{"formula": "CaRh2GaSi", "sg": "I4mm", "xc": "DFT-r2SCAN", "shear modulus [GPa]": 58.8, "Young's modulus (Y) [GPa]": 150, "Poisson ratio": 0.28, "ρ [g cm⁻³]": 6.57, "bulk modulus of elasticity [GPa]": 112, "AU": 0.33}
{"formula": "La2LuB3N6", "sg": "P-1", "xc": "r²SCAN+rVV10", "shear modulus [GPa]": 70, "Young's modulus (Y) [GPa]": 179}